## Dy₂Si₂O₇ in P-1, #2
r2SCAN results
bulk modulus: 141 GPa

## Nb₂Ca₂O₇ in P2₁, #4, free holes
r2SCAN + spin-orbit coupling results
remark: The holes are so heavy that they may hop rather than move in bands, which the calculation assumes
Seebeck coefficient at 300 K (doping 1e+18 per cm³): 720 μV/K
Seebeck coefficient at 300 K (doping 1e+19 per cm³): 521 μV/K
Seebeck coefficient at 300 K (doping 1e+20 per cm³): 324 μV/K
Seebeck coefficient at 300 K (doping 1e+21 per cm³): 133 μV/K